Calculated properties

According to HSE06+D3(BJ), C4H9NO2Se (space group P-1, #2) (at 6 GPa) has a theoretical energy gap of 4.77 eV.

According to r2SCAN, Y12Pd6In (space group Im-3) has a N_4d(E_F) of Y in states/(eV·Y atom) of 0.99, a N_4d(E_F) of Pd in states/(eV·Pd atom) of 0.069, a N_5s(E_F) of In in states/(eV·In atom) of 0.003 and a N_5p(E_F) of In in states/(eV·In atom) of 0.22.

At the r2SCAN level, Hf3GeC2 (space group P6_3/mmc, #194) shows a L* of 78, a redness (a*) of -1, a CIE 1976 b* coordinate of 5 and a chroma in the CIE L*a*b* colour space of 5.

At the r2SCAN level, AuGeN (space group R3m) shows a density of 10.79 g/cc, a signed distance to the hull of all other phases (positive above) of 92 meV/atom and a cohesive energy of the solid of 4.03 eV atom⁻¹.

According to r2SCAN, BaPdAl (space group P2_13, #198) (remark: metallic, and in good metals electrons carry most of the heat) has a bulk modulus divided by modulus of rigidity of 4.42, a longitudinal acoustic velocity of 3.40 km/s, a transverse wave speed c_T of 1.42 km/s, an average sound speed v_avg of 1.60 km/s, a T_Debye of 158 K and a κ_min of 0.38 W/(m K).

According to r2SCAN+rVV10, BiSbTe (space group P3m1) has a volume per atom of 33.3 Å^3/atom.

According to SG4, the (11-20) surface of MgZrSe2 (space group P63/mmc) (9.3 Å film) (remark: doubtful: it includes the strain energy of another functional's geometry) has a surface energy of 1.25 J m⁻².

According to MACE-MPA-0+D3(BJ) (machine-learned potential), Al8P5Sb3 (space group Pm, #6) (+0.75% biaxial strain in the (010) plane) has an E_strain of 1.107 meV/atom and a mean in-plane normal stress in the tension-positive convention of 1.026 GPa.

According to r2SCAN with HSE06's shift, Hf0.73Sr0.22Al0.05O1.75 glass (remark: a learned potential made the glass) has a theoretical E_g (Tauc) of 5.576 eV and an index of refraction (n) for 633 nm light of 1.972.

According to r2SCAN, Yb3TlN (space group Pm-3m, #221) has a saturation magnetization of 0.17 T and a degree of spin polarisation at the Fermi energy of -85 %.

According to r2SCAN+SOC, electrons in HgZnS2 (space group I-42d, #122) has a maximum PF/τ at 300 K of 1.3 ×10¹⁰ W/(m K² s), a maximum PF/τ at 600 K of 3.6 ×10¹⁰ W/(m K² s) and a maximum PF/τ at 900 K of 6.6 ×10¹⁰ W/(m K² s).

According to r2SCAN, Pd3B2 (space group Pmn21) (no spin) has a ΔE_f of -0.20 eV atom⁻¹.

According to r2SCAN, NaAcPdO3 (space group Immm, #71) has an energy above the ground-state hull of 34 meV/atom, a cohesive energy of the solid of 4.99 eV atom⁻¹, a density of 7.98 g/cc and a ΔH_f (incl. SOC) of -2.116 eV atom⁻¹.

At the r2SCAN level, ScNiAl2 (space group Cmcm, #63) shows a modulus of rigidity (G) of 73 GPa and a tensile modulus of 180 GPa.

At the r2SCAN level, MgRh5Al4 (space group P4/mmm, #123) shows an unscreened Drude plasma energy of 4.45 eV, a smallest principal value of unscreened ħω_p of 4.09 eV, a lowest-energy plasmon of 19.30 eV, a plasmonic FOM (−Re ε/Im ε) at 633 nm of 0.04, a solar absorptance of an opaque sample of 45 % and a visible light transmittance of a 10 nm film of 28 %.

According to r2SCAN, MnHfF6 (space group R-3, #148) has a largest on-site spin moment of 4.450 μB.

At the r2SCAN level, RbEu(SeO4)2 (space group C2/m, #12) shows a density of states effective mass for electrons of 9.4 m₀, an effective conduction band density of states (300 K) of 7.2e+20 cm^-3, a CB1–CB2 separation within the CBM spin channel of 3.79 eV, an energy separation to the opposite-spin conduction band minimum of 3.84 eV, a hole mass of 11 m₀ and an effective hole mass for density of states calculations of 6.4 m₀.

According to HSE06, HgPb3S4 (space group P-43m, #215) (remark: doubtful: the cell and its end members may not have kept one structure) has an excess enthalpy over a mechanical mixture of F-43m HgS and F-43m PbS of 30.61 meV/atom.

At the r2SCAN level, Sr2Mg16Zn (space group R3m, #160) shows a bulk modulus B_0 of 35 GPa.

At the r2SCAN level, Cd2SSe (space group I41/amd) (-1.5% biaxial strain in the (001) plane) shows a softest optical mode frequency at q = 0 (negative if unstable) of 54.17 cm-1.

At the r2SCAN+rVV10 shifted to the HSE06 gap level, C7H9BrCuN (space group C2/c, #15) shows a refractive index in the long-wavelength limit of 1.82, a high-frequency relative permittivity of 3.29, an optical constant n at 589 nm of 1.87, a birefringence Δn at long wavelengths of 0.228, a Δn at 589 nm of 0.258 and a lowest photon energy with direct absorption coefficient α_dir ≥ 1 μm⁻¹ of 3.05 eV.

At the r2SCAN level, CoNi4Rh2Ir (space group P2/m, #10) shows a ħω_p of 5.90 eV, a root mean square (RMS) electron velocity on the Fermi surface of 4.12 ×10⁵ m/s, an electrical resistivity times electron MFP of 6.70 ×10⁻¹⁶ Ω m², a minimum unscreened plasma frequency of 4.59 eV, a maximum Drude plasma frequency of 7.00 eV and a ρλ along the most favorable axis of 4.91 ×10⁻¹⁶ Ω m².

According to r2SCAN, Ag2BeSnS4 (space group I-4, #82) (remark: signs depend on the cell's orientation) has a piezoelectric coefficient d14 of 15.1 pC/N, a piezoelectric coefficient d15 of -0.4 pC/N, a piezoelectric coefficient d31 of 2.2 pC/N and a piezoelectric coefficient d36 of 3.4 pC/N.

At the r2SCAN level, FeCo3Ga2(0001) surface (space group P-3m1, #164) (terminated by half a plane of Co over Ga, Co and Ga and, on the other side, terminated by half a plane of Co over Ga) shows a mean surface energy γ of 1.85 J m⁻² and an average isotropic surface stress (positive = tensile) of 2.4 N/m.

At the r2SCAN+rVV10 level, Ag2CuAsS4(1 1 1) surface (space group I-42m, #121) (remark: may be polar) shows a surface energy of 0.47 J m⁻².

At the PBEsol level, K2AuCuSe2 (space group C2/m) shows a θ_D from the mean sound velocity of 127.9 K.

According to r2SCAN, MgFeRh (space group P4/nmm, #129) has a volume per atom of 15.0 Å^3/atom.

At the HSE06 level, Ca2ZnCrN4 (space group Pmn21) shows a theoretical energy gap of 1.97 eV.

At the r2SCAN level, Cr2PdC (space group R3m, #160) shows a modulus of rigidity (G) of 61.1 GPa, a tensile modulus of 162 GPa, a Poisson's ratio σ of 0.33, a density of 7.70 g/cc, an incompressibility K of 155 GPa and a Ranganathan–Ostoja-Starzewski anisotropy index of 0.41.

According to r2SCAN, BaCa2Al9 (space group R-3m, #166) has a L* of 84, a redness (a*) of 2, a CIE 1976 b* coordinate of 0.00 and a chroma in the CIE L*a*b* colour space of 2.

At the r2SCAN level, Ba5InGe2 (space group I4/mcm, #140) shows a stiffness coefficient c11 of 40.9 GPa, a stiffness coefficient c12 of 14.1 GPa, a stiffness coefficient c13 of 14.3 GPa, a stiffness coefficient c33 of 36.8 GPa, a stiffness coefficient c44 of 12.3 GPa and a stiffness coefficient c66 of 18.5 GPa.

According to r2SCAN+rVV10, C10H14Cl2N10O (space group P2/c, #13) has a ΔE(VB1–VB2) of 0.00 eV.